crystal	space group	functional	energy to give off Cl2 [eV per molecule]	mass that the first step gives off as Cl2 [%]
CdPdCl6	P-31c	r²SCAN+rVV10	0.85	8.2